Calculated properties

1. Rb2SbBr5 [No. 107]: r2SCAN+rVV10 shifted to the HSE06 gap refractive index n (λ → ∞) 1.94, ε_∞ 3.75, RI at 589 nm 2.02, birefringence Δn at long wavelengths 0.180, birefringence value (Δn) at λ = 589 nm 0.228, Abbe number V_d 14
2. titanium tin phosphide Ti5Sn3P [No. 193]: r2SCAN ΔE_f -0.67 eV/atom
3. intermetallic La5AgAl2 [No. 140]: r2SCAN minimum Al–Al interatomic distance 2.60 Å, nearest-neighbour bond length d(La–Al) 3.22 Å, nearest-neighbour bond length d(La–Ag) 3.35 Å
4. silver bismuth fluoride AgBi2F12 [No. 2]: r2SCAN+rVV10 E_above_hull 0.0 meV/atom, cohesion energy 3.13 eV/atom, density ρ 5.86 g cm⁻³, energy of formation including the spin-orbit interaction -1.807 eV/atom
5. sodium uranium bromide NaUBr4 [No. 12]: r2SCAN+rVV10 shifted to the HSE06 gap computed absorption onset relative to the band gap 0.02 eV, direct-transition absorption onset at α = 10 × 10⁴ cm⁻¹ 5.99 eV, linear absorption coefficient (direct transitions, 589 nm) 4.9 per μm, theoretical maximum power conversion efficiency of a 0.5 μm thick solar cell from direct absorption 20.0 %
6. epsilon-indium sulfide, interstitial hydrogen (H(i)), Δμ at the growth limit of lowest defect ΔH_f: r2SCAN with HSE06 band edges defect formation energy at mid-gap 0.29 eV
7. calcium iridium phosphide Ca5Ir19P12 [No. 189]: r2SCAN worst-axis ρ_0λ 93.8 ×10⁻¹⁶ Ω m²
8. intermetallic BaNiSn2 [No. 166]: r2SCAN Sn 5p electron count per atom (filled states) 3.1, tin 5p band centre (filled states only, Fermi level at zero) -2.65 eV
9. niobium nitride Nb4N5 [No. 87], (110) face, 19.3 Å thick film: r2SCAN+SOC average DOS within approximately ±0.2 eV of the Fermi level 0.195 states/eV per atom
10. intermetallic LaMgAu4Zn2 [No. 166]: r2SCAN worst-axis ρ_0λ 29.8 ×10⁻¹⁶ Ω m²
11. intermetallic Sc3Au4In [No. 123]: r2SCAN worst-axis ρ_0λ 13.1 ×10⁻¹⁶ Ω m²
12. indium titanium vanadium iodide InTiVI6 [No. 5]: r2SCAN+U+rVV10 effective density of states at the valence band edge at 300 K 7.4e+18 per cm³, ΔE to next VB (same spin) 0.30 eV, absolute VBM↑–VBM↓ separation 0.01 eV
13. Cu2CdSiTe2Se2 [No. 5], temperature: 600, bands: hse06, carriers: electrons, doping: 19: perturbation theory (r2SCAN) optical dielectric constant (AMSET input) 9.7
14. cubic Y2O3 [Ia-3], Ca on Y's site next to Hf on Y's site: r2SCAN ε(0/-1) − E_v 4.61 eV
15. SrAl3(BO3)4 [No. 155]: r2SCAN K/G 2.20, longitudinal elastic wave velocity (v_l) 8.93 km/s, S-wave velocity V_S 4.75 km/s, average sound velocity 5.31 km/s, Debye characteristic temperature 750 K, glass limit of κ_lat 2.3 W m-1 K-1
16. sodium lithium cobalt oxide NaLiCoO3 [No. 15]: HSE06 computed minimum direct energy gap 2.34 eV